DFT results

Cd3O2 (Cc, no. 9) / DFT-r2SCAN / electron density of states mass 1.3 m_e / effective density of conduction states at 300 K 3.7e+19 per cm³ / distance to the next conduction band 0.84 eV / hole mass 0.55 m_e / hole density of states mass 1.2 m_e / effective density of valence states at 300 K 3.4e+19 per cm³
NaLaTc2O8 (I-4, no. 82) / r2SCAN shifted to the HSE06 gap / refractive index at 589 nm (across c) 2.04 / refractive index at 589 nm (along c) 2.27